Within r2SCAN meta-GGA, Ca$_3$Ga$_2$Si$_3$O$_{12}$ garnet is found to have an elastic shear modulus of 94 GPa and an elastic modulus of 236 GPa. Within r²SCAN+U, triclinic Ni$_5$(PO$_4$)$_4$ (No. 2) is found to have an elastic shear modulus of 43.0 GPa, an elastic modulus of 110 GPa, a Poisson's ratio ν of 0.27, a mass per unit volume of 3.91 g/cc, a bulk modulus under hydrostatic loading of 72.7 GPa and an A^U of 2.0. cubic MgTiNiPt (No. 216) was studied in r2SCAN meta-GGA, where its elastic shear modulus equals 51.7 GPa, its elastic modulus equals 140 GPa, its Poisson's ratio ν equals 0.35, its mass per unit volume equals 9.30 g/cc, its bulk modulus under hydrostatic loading equals 156 GPa and its A^U equals 3.0. orthorhombic La$_3$Ni (No. 62) was studied in r²SCAN+rVV10, where its elastic shear modulus equals 14 GPa and its elastic modulus equals 37 GPa. Within r2SCAN meta-GGA, rocksalt magnesium selenide (No. 225) is found to have an elastic shear modulus of 47 GPa and an elastic modulus of 113 GPa. Within DFT (PBEsol), trigonal SrY$_5$P$_2$S$_4$ (No. 164) is found to have an elastic shear modulus of 56 GPa and an elastic modulus of 138 GPa. orthorhombic AgZn$_6$Ga$_2$ (No. 71) was studied in r2SCAN meta-GGA, where its elastic shear modulus equals 36.1 GPa, its elastic modulus equals 93.4 GPa, its Poisson's ratio ν equals 0.29, its mass per unit volume equals 7.21 g/cc, its bulk modulus under hydrostatic loading equals 69.6 GPa and its A^U equals 1.8. tetragonal NaGdO$_2$ (No. 141) was studied in r2SCAN meta-GGA, where its elastic shear modulus equals 55.7 GPa, its elastic modulus equals 141 GPa, its Poisson's ratio ν equals 0.26, its mass per unit volume equals 6.22 g/cc, its bulk modulus under hydrostatic loading equals 89.6 GPa and its A^U equals 0.72. In the lab, ZrO2 (monoclinic, P21/c) shows a shear modulus of 97 GPa (polycrystal, extrapolated to zero porosity). In the lab, ZrO2 (phase not stated) shows a Young's modulus of 210 GPa (ceramic). ZrO2 (Pca21) was studied in r2SCAN meta-GGA, where its elastic shear modulus equals 107 GPa and its elastic modulus equals 273 GPa. orthorhombic ZrNb (No. 59) was studied in r2SCAN meta-GGA, where its elastic shear modulus equals 31.7 GPa, its elastic modulus equals 87.1 GPa, its Poisson's ratio ν equals 0.38, its mass per unit volume equals 7.41 g/cc, its bulk modulus under hydrostatic loading equals 117 GPa and its A^U equals 0.87. Within r2SCAN meta-GGA, cubic NaDyPd$_6$O$_8$ (No. 200) is found to have an elastic shear modulus of 52.0 GPa, an elastic modulus of 142 GPa, a Poisson's ratio ν of 0.37, a mass per unit volume of 8.31 g/cc, a bulk modulus under hydrostatic loading of 181 GPa and an A^U of 0.68. tetragonal Ag$_2$MgInTe$_4$ (No. 82) was studied in r²SCAN+rVV10, where its elastic shear modulus equals 7.2 GPa, its elastic modulus equals 20.4 GPa, its Poisson's ratio ν equals 0.42, its mass per unit volume equals 5.50 g/cc, its bulk modulus under hydrostatic loading equals 43.7 GPa and its A^U equals 1.3. Within r2SCAN meta-GGA, rhombohedral ZrTi$_6$Sn$_4$ (No. 166) is found to have an elastic shear modulus of 48 GPa and an elastic modulus of 127 GPa. rhombohedral ZrSn(BO$_3$)$_2$ (No. 148) was studied in r²SCAN+rVV10, where its elastic shear modulus equals 47 GPa and its elastic modulus equals 124 GPa. tetragonal PdCu$_4$ (No. 87) was studied in r2SCAN meta-GGA, where its elastic shear modulus equals 50.0 GPa, its elastic modulus equals 136 GPa, its Poisson's ratio ν equals 0.36, its mass per unit volume equals 9.82 g/cc, its bulk modulus under hydrostatic loading equals 168 GPa and its A^U equals 1.8. Within r2SCAN meta-GGA, monoclinic La$_4$PtAu (No. 11) is found to have an elastic shear modulus of 16.7 GPa, an elastic modulus of 43.8 GPa, a Poisson's ratio ν of 0.31, a mass per unit volume of 8.31 g/cc, a bulk modulus under hydrostatic loading of 37.2 GPa and an A^U of 1.4.